Simulation summary

## BaPbO2 (space group Pmn2_1, #31)
rev-vdW-DF2 results
total magnetic moment per atom: 0.00 Bohr magnetons per atom

## CaRhGeH (space group P4/nmm, #129)
r²SCAN results
total magnetic moment per atom: 0.00 Bohr magnetons per atom

## Na3TaO4 (space group P2/c)
GGA-PBE results
total magnetic moment per atom: 0.00 Bohr magnetons per atom

## double perovskite Sr2MgUO6
r²SCAN results
total magnetic moment per atom: 0.00 Bohr magnetons per atom

## terbium monotelluride (space group Fm-3m, #225)
r²SCAN results
remark: 4f moments left out
total magnetic moment per atom: 0.00 Bohr magnetons per atom

## Pu2MgB2 (space group P-3m1, #164)
GGA-PBE results
total magnetic moment per atom: 0.00 Bohr magnetons per atom

## LiTaN2 (space group R-3m, #166)
HSEsol results
total magnetic moment per atom: 0.00 Bohr magnetons per atom

## PdPtSi (space group Pnma, #62)
r²SCAN results
total magnetic moment per atom: 0.00 Bohr magnetons per atom

## K2NiP (space group P2_1/m, #11)
r²SCAN+rVV10 results
remark: the magnetic order is undecided
total magnetic moment per atom: 0.00 Bohr magnetons per atom

## ordered AgCd0.5Zn0.5 (space group P4/mmm, #123)
r²SCAN results
total magnetic moment per atom: 0.00 Bohr magnetons per atom

## MnThI6 (space group R3, #146)
r²SCAN+U results
remark: the magnetic order is undecided
total magnetic moment per atom: 0.00 Bohr magnetons per atom

## thallium tetrathiophosphate (space group R3m, #160)
r²SCAN+rVV10 results
total magnetic moment per atom: 0.00 Bohr magnetons per atom

## BaGa2PH2 (space group Cm, #8)
r²SCAN results
total magnetic moment per atom: 0.00 Bohr magnetons per atom

## Ti7Fe9Si2 (space group R-3m, #166)
r²SCAN results
total magnetic moment per atom: 0.64 Bohr magnetons per atom

## CuScOSe (space group P4/nmm, #129)
DFT-LDA results
total magnetic moment per atom: 0.00 Bohr magnetons per atom

## ordered BeSe0.5S0.5 (space group P-4m2, #115)
r²SCAN results
total magnetic moment per atom: 0.00 Bohr magnetons per atom

## CaLa5Sn2 (space group I4/mmm, #139)
r²SCAN results
total magnetic moment per atom: 0.00 Bohr magnetons per atom

## Li4SrBi2 (space group R-3m)
GGA-PBE results
total magnetic moment per atom: 0.00 Bohr magnetons per atom

## LiPtAl2 (space group Fm-3m, #225)
r²SCAN results
total magnetic moment per atom: 0.00 Bohr magnetons per atom

## Cs3Cu3Sb2 (space group R-3m)
r²SCAN+rVV10 results
total magnetic moment per atom: 0.00 Bohr magnetons per atom

## LaSiP3 (space group P21/c)
r²SCAN results
total magnetic moment per atom: 0.00 Bohr magnetons per atom

## Sb2O2(SO4) (space group C2)
r²SCAN+D4 results
total magnetic moment per atom: 0.00 Bohr magnetons per atom

## HfTi2InB2 (space group R3m, #160)
GGA-PBE results
total magnetic moment per atom: 0.00 Bohr magnetons per atom

## K2PtCl6-type rubidium hexachlorozirconate
r²SCAN+rVV10 results
total magnetic moment per atom: 0.00 Bohr magnetons per atom